## diamond cubic silicon, S-vacancy complex
r²SCAN results
association energy ((S_Si–V_Si)⁺¹ from S_Si⁺¹ + V_Si⁰, positive = bound): 2.45 eV
association energy ((S_Si–V_Si)⁰ from S_Si⁺¹ + V_Si⁻¹, positive = bound): 2.57 eV
association energy ((S_Si–V_Si)⁻¹ from S_Si⁰ + V_Si⁻¹, positive = bound): 2.34 eV

## wurtzite GaN in P63mc, F on N's site next to Zn on Ga's site
r²SCAN results
association energy ((F_N–Zn_Ga)⁺¹ from F_N⁺² + Zn_Ga⁻¹, positive = bound): 1.52 eV
association energy ((F_N–Zn_Ga)⁻¹ from F_N⁰ + Zn_Ga⁻¹, positive = bound): 0.60 eV